{"formula": "monoclinic CuAlTe2", "sg": "Pm", "xc": "rev-vdW-DF2", "cell volume V [Å³]": 104.8, "number of atoms in the cell": 4}
{"formula": "rhombohedral CaCd4As3", "sg": "R-3m", "xc": "r2SCAN meta-GGA", "volume of the unit cell (hexagonal axes, 24 atoms) [Å³]": 586.3, "volume per atom [Å³]": 24.43}
{"formula": "triclinic Cr2TiV2O10", "sg": "P-1", "xc": "r2SCAN+U", "unit-cell volume [Å³]": 350.4, "number of formula units Z": 2}
{"formula": "monoclinic Ag5BiSe5", "sg": "C2/m", "xc": "r2SCAN meta-GGA", "cell volume V (Z = 2) [Å³]": 515.0, "volume per atom [Å³]": 23.41}
{"formula": "dhcp Cu", "xc": "DFT (PBEsol)", "conventional cell volume (4 atoms) [Å³]": 45.25}
{"formula": "orthorhombic CsCuMnSe2", "sg": "Cmme", "xc": "r2SCAN+rVV10", "unit cell volume [Å³]": 532.6, "number of formula units Z": 4}
{"formula": "tetragonal Sn4SeTe3", "sg": "P4/mmm", "xc": "DFT (PBEsol)", "cell volume V [Å³]": 239.2, "number of formula units Z": 1}
{"formula": "ilmenite CdTiO3", "sg": "R-3", "xc": "DFT (PBEsol)", "conventional cell volume (hexagonal axes, Z = 6) [Å³]": 353.4}
{"formula": "hexagonal TiPdGe", "sg": "P-62m", "xc": "N12", "cell volume V (Z = 3) [Å³]": 136.5}
{"formula": "rhombohedral MgGa2SiN4", "sg": "R-3", "xc": "r2SCAN meta-GGA", "conventional cell volume (hexagonal axes) [Å³]": 2343, "number of atoms in the cell": 144}
{"formula": "monoclinic TiV2O4", "sg": "P2/m", "xc": "r2SCAN+U", "unit cell volume (7 atoms) [Å³]": 75.18}
{"formula": "tetragonal Ra2TeH2", "sg": "I4/mmm", "xc": "DFT (PBEsol)", "cell volume (10 atoms) [Å³]": 280.0, "volume per atom [Å³]": 28.00}